Computed values

HfZrTi2S8 (P3m1), -1% [11-20] uniaxial strain; r²SCAN+D3(BJ); a-axis lattice constant: 3.534 Å; unit cell dimension c: 23.11 Å; density ρ: 4.157 g/cm³; avg. NN distance r_NN: 2.481 Å; minimum distance from S to its nearest neighbors: 2.441 Å; maximum distance from S to its first-shell neighbors: 2.537 Å
bixbyite-type thallium sesquioxide; vdW-DF3-opt2; a-axis lattice constant: 10.677 Å; vs measured: a = 10.59 Å (D5_3 (bixbyite type), diffraction)